Computed values

With HSE06, we obtain for SrAlGeN3 in Cc a conventional cell volume of 314.6 Å³ and a number of atoms in the cell of 24.

With rigid-ion Morse (force field), we obtain for ordered SrZr₀.₅Ti₀.₅O₃ in Pmm2, #25 (remark: doubtful) a unit cell volume of 133.1 Å³, a number of atoms in the cell of 10 and a volume per atom of 13.31 Å³.

With r2SCAN, we obtain for Cu₉In₂Sn in P3̄m1, #164 a unit-cell volume (12 atoms) of 167.1 Å³ and a volume per atom of 13.93 Å³.

With r²SCAN+D3(BJ), we obtain for Al₃Ga₅Se₇Te in P3m1, #156 a unit cell volume of 406.3 Å³ and a number of formula units Z of 1.

With r²SCAN+D3, we obtain for PrAlO3 in R-3c a volume of the unit cell (hexagonal axes, Z = 6) of 319.5 Å³.

With LDA, we obtain for BiCd₂Cs₂P in P4mm, #99 a unit cell volume (6 atoms) of 185.8 Å³ and a volume per atom of 30.96 Å³.

Calculations on Al₂As₄KS₁₀Tl in P1, #1 with r2SCAN yield a cell volume of 463.0 Å³, a number of formula units Z of 1 and a volume per atom of 25.72 Å³.

With PBEsol, we obtain for AlFe3O6 in R3 a unit cell volume (hexagonal axes) of 283.1 Å³, a number of atoms in the cell of 30 and a volume per atom of 9.438 Å³.

With PET-OMat-S (machine-learned potential), we obtain for Hf₃NbO₈ in P2/m, #10 a unit cell volume (Z = 1) of 151.5 Å³.

Calculations on Ni₅V in F4̄3m, #216 with HSE06 yield a cell volume of 263.6 Å³ and a number of formula units Z of 4.

With MS0, we obtain for BaO₃Zn₂ in Immm, #71 a cell volume (Z = 2) of 161.1 Å³.

Calculations on La₂MoO₆ in I4̄2m, #121 with r²SCAN+D4 yield a unit-cell volume (18 atoms) of 295.9 Å³.

Calculations on Li₂NbO₆Sb in R3, #146 with MACE-MPA-0 (machine-learned potential) yield a volume of the unit cell (hexagonal axes) of 354.2 Å³ and a number of formula units Z of 3.

With LDA, we obtain for Bi2Pd in Fm-3m a volume of the unit cell of 298.9 Å³, a number of atoms in the cell of 12 and a volume per atom of 24.91 Å³.

Calculations on Ba2PdZn in R3m with r²SCAN+rVV10 yield a cell volume V (hexagonal axes, 12 atoms) of 444.7 Å³.

Calculations on CN₃Ti₈ in Cmmm, #65 with r2SCAN yield a conventional cell volume (Z = 2) of 299.3 Å³ and a volume per atom of 12.47 Å³.

With PBEsol, we obtain for NbW in Pm3̄m, #221 a unit cell volume (2 atoms) of 32.91 Å³.

Calculations on AsGaGe₂ in Pmn2₁, #31 with r2SCAN yield a cell volume of 183.0 Å³ and a number of atoms in the cell of 8.

Calculations on Co₃ZnZr₈ in C222, #21 with r2SCAN yield a unit cell volume (24 atoms) of 451.9 Å³.

Calculations on CdGaInO₄ in R3m, #160 with LDA yield a conventional cell volume (hexagonal axes) of 263.6 Å³, a number of formula units Z of 3 and a volume per atom of 12.55 Å³.

With rVV10, we obtain for F₆O₂Rh in P1̄, #2 a volume of the conventional unit cell of 121.0 Å³, a number of formula units Z of 1 and a volume per atom of 13.44 Å³.

Calculations on InLa₈Zn₂ in C2/m, #12 with r2SCAN yield a volume of the conventional unit cell of 699.2 Å³, a number of formula units Z of 2 and a volume per atom of 31.78 Å³.

With PET-MAD-S 1.6 (machine-learned potential), we obtain for O₆Si₂Ti in C2, #5 a cell volume (18 atoms) of 259.8 Å³.

With HSE06, we obtain for Al₂Be₃N₄ in P6₃/mmc, #194 a cell volume (Z = 2) of 151.9 Å³.

Calculations on Co₂RuSi₅Ti in P3m1, #156 with r2SCAN yield a cell volume of 124.4 Å³ and a number of atoms in the cell of 9.

With PBEsol, we obtain for ordered Hf₀.₅Ti₀.₅Ga₂Al₃ in I4̄2m, #121 a cell volume V (24 atoms) of 408.3 Å³.

Calculations on NbO₄Sc in Cmmm, #65 with MACE-MPA-0+D3(BJ) (machine-learned potential) yield a cell volume V of 145.0 Å³ and a number of atoms in the cell of 12.

Calculations on AuHf₆Pd₂W₃ in Cmmm, #65 with HISS yield a unit cell volume of 443.4 Å³ and a number of formula units Z of 2.

Calculations on B₃KNa₂O₆ in P2₁/c, #14 with r2SCAN yield a unit-cell volume of 568.3 Å³ and a number of formula units Z of 4.

Calculations on BaCdIn3 in I-4m2 with HISS yield a unit cell volume of 292.1 Å³, a number of atoms in the cell of 10 and a volume per atom of 29.21 Å³.

With r2SCAN, we obtain for CdO₇Rb₄Si₂ in P1̄, #2 a cell volume (14 atoms) of 267.5 Å³.

With LDA, we obtain for NiPW in P6̄2m, #189 a unit cell volume of 106.4 Å³, a number of atoms in the cell of 9 and a volume per atom of 11.82 Å³.